Simulation summary

Cs2UBr6 (cesium hexabromouranate(IV)) (Fm-3m) | r2SCAN+U | magnetic moment 2.00 μB per formula unit